Computed values

Au2AgSn4 (R-3m), on the lattice of Pt2AgSn4 by PBEsol -> density of electronic states g(E) within roughly 0.2 eV on either side of the Fermi level 0.382 states/eV per atom
Ca2Ni4SbAs3 (P-4m2) by HSE06 -> calculated energy band gap 0.0 eV
Pt5AgP (P4/mmm) by r2SCAN -> bulk modulus B 222 GPa
Rb3Bi2NpS6 (C2/m) by r²SCAN+rVV10 shifted to the HSE06 gap -> long-wavelength limit of the optical refractive index n_∞ 2.44, ε_inf 5.96, 589 nm refractive index 2.62, birefringence Δn at long wavelengths 0.174, birefringence (λ = 589 nm) 0.234, optical absorption edge at 1 μm⁻¹ (direct transitions only) 2.55 eV
Pd5AuAs (P4/mmm) by r2SCAN -> 11 component of the elastic stiffness tensor in Voigt notation 209 GPa, 12 component of the elastic stiffness tensor in Voigt notation 144 GPa, 13 component of the elastic stiffness tensor in Voigt notation 135 GPa, 33 component of the elastic stiffness tensor in Voigt notation 222 GPa, 44 component of the elastic stiffness tensor in Voigt notation 52.4 GPa, 66 component of the elastic stiffness tensor in Voigt notation 64.1 GPa
Ti4VGa3 (I4/mmm) by PBEsol -> bulk modulus B 138 GPa
Co3Ge2As (P-62m) by r2SCAN -> average volume per atom 14 Å3/atom
Sc8MnAl2 (Immm) by r2SCAN -> d ln μ/d ln V of the magnetic moment μ 1.52, bulk modulus 60.6 GPa
YCoC2 (011) (Amm2), top layer half a plane of Y, then C and, on the other side, top layer half a plane of Y, then Co by r2SCAN -> mean surface excess energy per unit area 2.54 J/m², mean tensile surface stress averaged over in-plane directions -0.9 N/m
Ba2BiIrO6 (100) (P-1), top layer half a plane of Bi, then O, from the bulk band edges by r2SCAN -> surface IP 3.0 eV
K2SiS4 (C2/m) by r2SCAN -> E_f -1.1 eV/atom
ZnIn2Te4 (P-42m) by r²SCAN+SOC (remark: The undoped crystal's own electrons and holes change the coefficient by 10 μV/K or more up to 10¹⁸ per cm³ at 900 K, and the second set's often at heavier doping and lower temperature too. Those values hang on the gap, and on giving electrons and holes the same relaxation time. r2SCAN usually makes a gap too narrow. HSE06 gives these bands a gap of 1.23 eV) -> thermoelectric power of the undoped crystal parallel to the a axis at 600 K -356 μV/K, thermoelectric power of the undoped crystal parallel to the a axis at 900 K -292 μV/K, intrinsic S_cc(600 K) -517 μV/K, intrinsic S_cc(900 K) -358 μV/K